DFT (r2SCAN) gives tetragonal NbV2Sb (space group #131) a net moment of 0.00 μB per formula unit. DFT (r2SCAN) predicts that tetragonal Sc2Nb2N (space group #129) has a net moment of 0.00 μB per formula unit. HSE06+D3 gives stannite Cu2ZnGeS4 a net moment of 0.00 μB per formula unit. r2SCAN+rVV10 gives MgIn2Se2S2 (space group R-3m) a net moment of 0.00 μB per formula unit.